Simulation summary

[r²SCAN+rVV10] antifluorite N2H8ReBr6: total magnetic moment = 0.00 μB per formula unit